Calculated properties

Task: estimate the r2SCAN meta-GGA result for Pd2 Si1 (space group P-62m).
Answer: percent change of axes for 1 percent of volume (a) 0.22 and percent change of axes for 1 percent of volume (c) 0.56

Task: estimate the r2SCAN with HSE06 band edges result for the AlGaN2(0001)/ScGe interface (remark: this method failed its lab check).
Answer: electron barrier 1.40 eV and hole barrier 2.78 eV

Q: What does HSE06+D3 give for As1 O5 V1 (space group P4/nmm)?
A: The calculated smallest direct gap is 3.761 eV.

Q: What does r2SCAN meta-GGA give for As3 Ge2 Mg2 P1 (space group C2)?
A: The electron Frohlich coupling is 0.131, the electron polaron binding is 5.3 meV, the electron polaron mass is 0.14 m_e, the hole Frohlich coupling is 0.203 and the hole polaron binding is 8.2 meV.

Q: What does r2SCAN+rVV10 give for C15H10Br2O (space group P-1)?
A: The electron mass (at 16° from the normal to the bc plane) is 2.3 m_e, the electron mass (at 10° from c) is 4.8 m_e and the electron mass (at 5° from the normal to the ac plane) is 7.0 m_e.

Q: What does r2SCAN meta-GGA give for P1 Se2 Y4 Zn1 (space group P2/m)?
A: The mean Bader basin volume (Y) is 16.2 Å³, the mean Bader basin volume (Zn) is 31.5 Å³, the mean Bader basin volume (P) is 31.4 Å³ and the mean Bader basin volume (Se) is 32.0 Å³.

Task: estimate the r2SCAN meta-GGA result for Th6Mn23-type Lu6Fe23 (space group Fm-3m).
Answer: states at the Fermi level 0.33 per eV per atom

Q: What does r2SCAN meta-GGA give for ScMgIn (space group P63/mmc)?
A: The bulk modulus is 63 GPa.

Task: estimate the PBE0 result for the N_O–H_i center in monoclinic ZrO2 (remark: N_O–H_i(+6) may not be converged).
Answer: binding energy (positive if they attract) (N_O(+5) + H_i(+1) → N_O–H_i(+6)) -0.58 eV

Q: What does r2SCAN+U+rVV10 shifted to the HSE06 gap give for CsCaTiBr6 (space group C2)?
A: The calculated onset above band gap is 0.16 eV, the onset of direct absorption at 10 per μm is 4.05 eV, the direct absorption at 589 nm is 0.00 per μm and the efficiency of an ideal solar cell 0.5 μm thick by direct absorption is 1.9 %.

Q: What does r2SCAN meta-GGA give for Au1 Ba2 Pd1 (space group P21/m)?
A: The elastic constant (C46) is 0.2 GPa.

Q: What does r2SCAN meta-GGA give for Al1 Co1 Ge1 (space group P4/nmm) (+2% biaxial strain in the (110) plane)?
A: The lowest optical phonon at the zone centre (negative if imaginary) is 140.0 cm⁻¹.

Task: estimate the r2SCAN+rVV10 result for Pn-3m SiC2N4(100) on R-3m TlErS2(0001).
Answer: shortest distance across 2.39 Å

Task: estimate the r2SCAN meta-GGA result for Ba1 Nd2 O5 Pd1 (space group P4/mbm) (remark: without LO-TO splitting).
Answer: highest zone-center phonon 689 cm-1

Task: estimate the r2SCAN+rVV10 result for zinc-blende InP (space group F-43m).
Answer: calculated Kane energy of the transition across the least direct gap 13.37 eV

Q: What does r2SCAN+U give for Cu1 Mn1 O6 Rh1 (space group C2/c)?
A: The field gradient Vzz (Cu) is -17.3 ×10²¹ V/m², the field gradient's asymmetry (Cu) is 0.10, the quadrupole coupling size (Cu) is 92.0 MHz, the highest NQR line (Cu) is 46.1 MHz, the field gradient Vzz (Mn) is 2.15 ×10²¹ V/m² and the field gradient's asymmetry (Mn) is 0.15.

Q: What does r2SCAN meta-GGA give for Cs2 Eu1 F5 (space group C2/m)?
A: The site moments (Eu) is 5.86 μB.

Task: estimate the r2SCAN+rVV10 result for Sr2PdO3(001) (Immm) grown on BP(110) (F-43m).
Answer: work of separation 0.51 J/m², shortest distance across 3.12 Å and interface dipole -1.82 eV

Task: estimate the r2SCAN+rVV10 result for Cl2 H4 Mg1 S2 (space group C2/m).
Answer: calculated least direct gap 4.18 eV

Task: estimate the r2SCAN meta-GGA result for Na2B5C2N3 (space group C2).
Answer: volume 10.9 Å³/atom

Task: estimate the HSE06+D3 result for C4H15B11Br6Sn (space group P-1).
Answer: calculated smallest direct gap 4.895 eV

Q: What does r2SCAN meta-GGA give for Na2 O6 Rh2 Ti1 (space group C2/m)?
A: The energy above hull is 28 meV/atom, the cohesive energy is 5.03 eV/atom and the density is 5.16 g/cm³.

Q: What does r2SCAN meta-GGA give for Ba2 Ge3 In6 (space group P-62m)?
A: The volume is 28.4 Å³/atom.

Task: estimate the TM result for C1 Gd3 Sc1 (space group Pm-3m).
Answer: density of states within about 0.2 eV of the Fermi level 1.258 states/eV per atom, spin polarisation near the Fermi level 20.55 % and largest spin moment on one atom 6.945 μB

Task: estimate the r2SCAN+rVV10 result for S4 Sb1 Zr1 (space group C2/m).
Answer: layer strain when freed 0.0 %, layer spacing in the crystal 5.87 Å and shortest contact between layers 3.59 Å

Q: What does DFT (PBEsol) give for Ac1 Cs1 Se1 Te1 (space group R3m) (-2.4% uniaxial strain along [0001])?
A: The energy relative to the unstrained cell is 2.504 meV/atom and the uniaxial stress, positive in tension is -0.808 GPa.

Task: estimate the HSE06 hybrid DFT result for a (010) film of Pd8AgZn2 (about 10 Å thick (on the ordered crystal's own axes)).
Answer: density of states within about 0.2 eV of the Fermi level 0.587 states/eV per atom

Q: What does r2SCAN meta-GGA give for Ni6 Pd1 V1 (space group P4/mmm)?
A: The volume is 11.3 Å³/atom.

Task: estimate the r2SCAN+U+rVV10 result for Cr1 O10 V3 (space group P-4m2).
Answer: magnetisation 0.068 T and spin polarisation at Fermi level 100 %

Task: estimate the r2SCAN meta-GGA result for Cu3 O6 Sc1 (space group Cmmm).
Answer: rms displacement along one axis at 0 K (Cu) 0.036 Å, rms displacement along one axis at 0 K (Sc) 0.049 Å and rms displacement along one axis at 0 K (O) 0.053 Å

Q: What does rVV10 give for Mo1 S2 Se2 Ti1 (space group P3m1) (-1.5% uniaxial strain along [11-20])?
A: The density of states within about 0.2 eV of the Fermi level is 0.291 states/eV per atom, the energy relative to the unstrained cell is 2.041 meV/atom and the uniaxial stress, positive in tension is -2.075 GPa.

Q: What does r2SCAN meta-GGA give for the Lu_Hf–Ti_Hf center in m-HfO2?
A: The transition level above valence band (-1/-2) is 3.63 eV and the transition level above valence band (-2/-3) is 4.66 eV.